DFT results

Co4Si (I4/m), -1% uniaxial strain along [001] by PBEsol+DMFT => electronic heat capacity coefficient γ 35.200 mJ/(mol K²)
CoHfBC (P4/nmm) by DFT (r2SCAN) => energy above hull 58 meV/atom, cohesive energy 6.85 eV/atom, states at Fermi level 0.23 per eV per atom, unenhanced Sommerfeld coefficient 2.20 mJ/(mol K²), density 10.48 g/cm³, formation energy with spin-orbit coupling -0.626 eV/atom
Sc6IrO12 (R-3) by harmonic phonons (r2SCAN, with PBEsol+U's Born charges) => ratio of the lowest phonon gap's upper edge to its lower (1 if there is no gap) by r2SCAN 1.01, zero-point energy by r2SCAN 69.5 meV per atom, vibrational entropy at 298 K by r2SCAN 325 J/(mol K), harmonic heat capacity at 298 K by r2SCAN 357 J/(mol K)
Al2Co2Ge (P-3m1) by PBEsol+DMFT => electronic heat capacity coefficient γ 9.035 mJ/(mol K²)